Computed values

When InSbTe3 [R3m, rhombohedral] is calculated with rev-vdW-DF2, the single-layer E_vac − E_VBM (E_vac − E_F for a metal) is 5.242 eV, the isolated-layer net areal moment density m/A is 0 μB per nm², the calculated monolayer E_g,dir − E_g is 0.69 eV and the calculated band gap shift of the free-standing single layer relative to the bulk is 0.29 eV.